amorphous Ta43Al23Zr18Hf16 oxide | r²SCAN with HSE06's shift (remark: a learned potential made the glass) | calculated Tauc gap: 4.85 eV | refractive index at 633 nm: 2.031